DFT results

Cd2Dy (P6/mmm) by r2SCAN -> distance to the convex hull 0.0 meV atom⁻¹, DOS at E_F 0.65 per eV per atom, Sommerfeld constant without mass enhancement 4.62 mJ/(mol K²), theoretical density 8.93 g/cm3
Cu2Sc5Sb (I4/mcm) by r2SCAN -> distance to the convex hull 16 meV atom⁻¹, cohesive energy 4.27 eV per atom, DOS at E_F 1.03 per eV per atom, Sommerfeld constant without mass enhancement 19.36 mJ/(mol K²), theoretical density 4.80 g/cm3, ΔE_f with SOC -0.466 eV per atom
Sc3MnK4Te8 (R-3m) by r2SCAN+rVV10 -> distance to the convex hull 33 meV atom⁻¹, cohesive energy 3.78 eV per atom, DOS at E_F 0.20 per eV per atom, Sommerfeld constant without mass enhancement 7.4 mJ/(mol K²), theoretical density 4.49 g/cm3, ΔE_f with SOC -1.286 eV per atom
GaDy (Cmcm) by r2SCAN -> phonon entropy S_ph(50 K) 11.6 J/(mol K), phonon entropy S_ph(100 K) 33.6 J/(mol K), phonon entropy S_ph(200 K) 63.8 J/(mol K), phonon entropy S_ph(298 K) 82.8 J/(mol K), phonon entropy S_ph(600 K) 117.0 J/(mol K), phonon entropy S_ph(1000 K) 142.4 J/(mol K)
Ca2STe (R-3m) by PET-OMAD-S (machine-learned potential) -> third-law entropy at 298.15 K 137.04 J/(mol K)
CdCa2P2 (Cmc21) by r2SCAN -> C_v(50 K) 31.5 J/(mol K), C_v(100 K) 73.5 J/(mol K), C_v(200 K) 107.0 J/(mol K), C_v(298 K) 116.0 J/(mol K), C_v(600 K) 122.5 J/(mol K), C_v(1000 K) 124.0 J/(mol K)
Ru2Ge (Pnma) by r2SCAN -> distance to the convex hull 98 meV atom⁻¹, cohesive energy 5.57 eV per atom, DOS at E_F 0.79 per eV per atom, Sommerfeld constant without mass enhancement 5.58 mJ/(mol K²), theoretical density 11.06 g/cm3
C15 Pd2Sr by first-order quasi-harmonic phonons in HSE06 (with r2SCAN's k-mesh correction) -> HSE06 direction-averaged linear CTE at room temperature 15.28 ppm/°C, mean linear thermal expansion coefficient from 300 to 1000 K calculated with HSE06 15.7 ppm/°C, Grüneisen γ (300 K, HSE06) 1.88, rate of pressure rise with temperature at constant volume (HSE06, 300 K) 3.72 MPa/K, K_R (300 K, HSE06) 77.4 GPa, specific heat at constant pressure at room temperature calculated with HSE06 75.3 J/(mol K)
Zn2BaGeSi (I4mm) by r2SCAN -> distance to the convex hull 2 meV atom⁻¹, cohesive energy 3.10 eV per atom, DOS at E_F 0.16 per eV per atom, Sommerfeld constant without mass enhancement 1.90 mJ/(mol K²), theoretical density 5.84 g/cm3
Nb5Ti5Sb6 (Amm2) by r2SCAN -> distance to the convex hull 100 meV atom⁻¹, cohesive energy 4.81 eV per atom, DOS at E_F 0.57 per eV per atom, Sommerfeld constant without mass enhancement 21.4 mJ/(mol K²), theoretical density 7.79 g/cm3, ΔE_f with SOC -0.382 eV per atom
PbCeBa (P4/nmm) by r2SCAN -> distance to the convex hull 15 meV atom⁻¹, cohesive energy 3.59 eV per atom, DOS at E_F 0.56 per eV per atom, Sommerfeld constant without mass enhancement 3.93 mJ/(mol K²), theoretical density 6.71 g/cm3, ΔE_f with SOC -0.664 eV per atom
Sc2Pd2Zn3 (C2/m) by r2SCAN -> distance to the convex hull 14 meV atom⁻¹, cohesive energy 3.59 eV per atom, DOS at E_F 0.53 per eV per atom, Sommerfeld constant without mass enhancement 8.82 mJ/(mol K²), theoretical density 7.07 g/cm3